Q: What does DFT (r2SCAN) give for thallium indium disulfide-III?
A: The conventional cell volume (8 atoms) is 193.3 Å³.

Q: What does DFT (r2SCAN) give for tetragonal Zr3Au4Sn4 (I-42m, No. 121)?
A: The volume of the conventional unit cell (Z = 2) is 535.0 Å³.

Task: estimate the DFT (PBE) result for orthorhombic KScRu2O6 (Amm2, No. 38).
Answer: volume of the unit cell (20 atoms) 244.2 Å³

Task: estimate the rVV10 result for orthorhombic SnGe (Pmma, No. 51).
Answer: volume of the conventional unit cell 122.9 Å³ and number of formula units Z 2

Task: estimate the DFT (PBEsol) result for cubic MgRhSb (F-43m, No. 216).
Answer: unit cell volume 235.9 Å³ and number of formula units Z 4

Task: estimate the SevenNet-0 (machine-learned potential) result for tetragonal WAl8 (I4/mmm, No. 139) (remark: doubtful: it relaxed to a cell whose proportions differ from the given one's by over 8%).
Answer: conventional cell volume (18 atoms) 286.6 Å³

Q: What does DFT (r2SCAN) give for Ca2RuH6 (Fm-3m)?
A: The unit-cell volume (36 atoms) is 370.8 Å³.

Q: What does DFT (PBEsol) give for tetragonal Hf3Au5 (P4/mmm, No. 123)?
A: The volume of the unit cell (Z = 1) is 145.1 Å³.

Task: estimate the r²SCAN+rVV10 result for triclinic C11H8IN3O (P-1, No. 2).
Answer: unit cell volume (48 atoms) 514.6 Å³

Q: What does PET-MAD-S 1.6 (machine-learned potential) give for cubic KTaSe3 (Pm-3m, No. 221)?
A: The cell volume V is 131.1 Å³, the number of formula units Z is 1 and the volume per atom is 26.23 Å³.

Q: What does DFT (r2SCAN) give for RhCuZn2 (I4/mmm)?
A: The cell volume V (Z = 2) is 103.3 Å³.

Task: estimate the DFT (r2SCAN) result for rhombohedral SrMg2Zn2In2 (R-3m, No. 166).
Answer: cell volume V (hexagonal axes, 21 atoms) 508.4 Å³

Q: What does rev-vdW-DF2 give for trigonal ordered ZrS0.25Se1.5Te0.25 (P3m1, No. 156)?
A: The unit cell volume (12 atoms) is 310.1 Å³.

Task: estimate the DFT (r2SCAN) result for Zr3CoB7 (Cmcm).
Answer: volume of the conventional unit cell 437.4 Å³ and number of formula units Z 4

Q: What does DFT (r2SCAN) give for monoclinic FeSbSe (P21/c, No. 14)?
A: The volume of the conventional unit cell is 215.8 Å³, the number of formula units Z is 4 and the volume per atom is 17.98 Å³.

Task: estimate the r²SCAN+rVV10 result for orthorhombic RbSO2Br (Pmmn, No. 59).
Answer: cell volume V 234.6 Å³ and number of formula units Z 2